Calculated properties

compound & space group & method & E_f [eV per atom] \\
\hline
SrRh2Sn2 & I4/mmm & DFT (PBEsol) & -0.62 \\